K4Au2SbAs (Amm2, No. 38) | r2SCAN+rVV10 | Bader partial charge averaged over K sites: 0.75 e | Bader partial charge averaged over Au sites: -0.63 e | Bader partial charge averaged over Sb sites: -0.82 e | Bader partial charge averaged over As sites: -0.94 e